Simulation summary

Ti5As3 [P63/mcm], double counting: fixed, bands: r2scan, kelvin: 600; r2SCAN+DMFT at 600 K with a fixed double counting; magnetic-ion character at the poorer band edge in DMFT, set to 0 if gapless or if a wide band determines the gap: 0.00 %
Ta7MnC8 [Fm-3m, cubic], double counting: fixed, bands: r2scan, kelvin: 600; r2SCAN+DMFT at 600 K with a fixed double counting; magnetic-ion character at the poorer band edge in DMFT, set to 0 if gapless or if a wide band determines the gap: 0.00 %